First-principles data

| Formula | Symmetry | Functional | Mean free path of conduction electrons at 300 K with the r2SCAN meta-GGA [nm] |
|---|---|---|---|
| tetragonal CoNi₃Be₅ | I4mm, no. 107 | phonons alone in r2SCAN, at 300 K | 17.9 |